{"formula": "TaFePt2", "sg": "P4/mmm", "xc": "r2SCAN", "energy above hull [meV/atom]": 97, "cohesive energy [eV/atom]": 6.51, "states at Fermi level [per eV per atom]": 0.61, "unenhanced Sommerfeld coefficient [mJ/(mol K²)]": 5.76, "density [g/cm³]": 17.56, "formation energy with spin-orbit coupling [eV/atom]": -0.513}
{"formula": "Al2 N6 W3", "sg": "Cm", "xc": "a learned potential, quasi-harmonic to first order, at constant pressure, without any electrons' part, on a structure that the potential relaxed and DFT didn't", "heat capacity at constant pressure at 300 K by a learned potential [J/(mol K)]": 182}
{"formula": "ZrTa2Fe3", "sg": "P4/mmm", "xc": "PBEsol+DMFT", "electronic heat capacity coefficient γ [mJ/(mol K²)]": 40.644}
{"formula": "Nb3 Pd1 Ti4", "sg": "Pmmm", "xc": "r2SCAN", "energy above hull [meV/atom]": 66, "cohesive energy [eV/atom]": 5.37, "states at Fermi level [per eV per atom]": 1.33, "unenhanced Sommerfeld coefficient [mJ/(mol K²)]": 25.04, "density [g/cm³]": 7.08}
{"formula": "Al2 Au4 La1 Mg1", "sg": "R-3m", "xc": "r2SCAN", "energy above hull [meV/atom]": 77, "cohesive energy [eV/atom]": 3.97, "states at Fermi level [per eV per atom]": 0.41, "unenhanced Sommerfeld coefficient [mJ/(mol K²)]": 7.68, "density [g/cm³]": 10.63, "formation energy with spin-orbit coupling [eV/atom]": -0.670}
{"formula": "CoNiSn", "sg": "Cmcm", "xc": "PBEsol+DMFT", "electronic heat capacity coefficient γ [mJ/(mol K²)]": 14.172}
{"formula": "Cu16 Mg1 Y2", "sg": "R3m", "xc": "r2SCAN", "energy above hull [meV/atom]": 18, "cohesive energy [eV/atom]": 3.93, "states at Fermi level [per eV per atom]": 0.45, "unenhanced Sommerfeld coefficient [mJ/(mol K²)]": 19.9, "density [g/cm³]": 7.77}
{"formula": "Co3 Zr1", "sg": "R-3m", "xc": "r2SCAN", "energy above hull [meV/atom]": 49, "cohesive energy [eV/atom]": 5.13, "states at Fermi level [per eV per atom]": 1.05, "unenhanced Sommerfeld coefficient [mJ/(mol K²)]": 9.88, "density [g/cm³]": 8.33}
{"formula": "Ir4Co", "case": "(0001) film, about 11 Å thick ({111} on the underlying cubic axes)", "xc": "PBEsol+DMFT", "electronic heat capacity coefficient γ [mJ/(mol K²)]": 23.580}
{"formula": "Ca1 N1 O2 Ta1", "sg": "Pmc2₁", "xc": "r2SCAN", "isochoric heat capacity (50 K) [J/(mol K)]": 14.5, "isochoric heat capacity (100 K) [J/(mol K)]": 42.5, "isochoric heat capacity (200 K) [J/(mol K)]": 79.5, "isochoric heat capacity (298 K) [J/(mol K)]": 97.5, "isochoric heat capacity (600 K) [J/(mol K)]": 116.0, "isochoric heat capacity (1000 K) [J/(mol K)]": 121.5}
{"formula": "Ba1 Nb1 O6 V1", "sg": "P3", "xc": "r2SCAN", "vibrational entropy (50 K) [J/(mol K)]": 21.6, "vibrational entropy (100 K) [J/(mol K)]": 60.3, "vibrational entropy (200 K) [J/(mol K)]": 134.1, "vibrational entropy (298 K) [J/(mol K)]": 194.4, "vibrational entropy (600 K) [J/(mol K)]": 327.6, "vibrational entropy (1000 K) [J/(mol K)]": 436.5}
{"formula": "V₂ZnC MAX phase", "xc": "r2SCAN", "energy above hull [meV/atom]": 6, "cohesive energy [eV/atom]": 5.04, "states at Fermi level [per eV per atom]": 0.42, "unenhanced Sommerfeld coefficient [mJ/(mol K²)]": 3.96, "density [g/cm³]": 6.31}